1. TbMo6Se8 [R-3], Tb 3d core level, reference: terbium, in space group 194: DFT-r2SCAN core-electron binding energy shift (ΔCEBE) 2.11 eV, core-level shift in the initial-state approximation 1.54 eV, final-state contribution to the core-level shift 0.58 eV
2. tetragonal Mn2 Nd1 Si2 [I4/mmm, no. 139], neodymium 3d core state, reference: fcc neodymium, in space group 225: DFT-r2SCAN core-electron binding energy shift (ΔCEBE) 0.40 eV, core-level shift in the initial-state approximation -0.07 eV, final-state contribution to the core-level shift 0.47 eV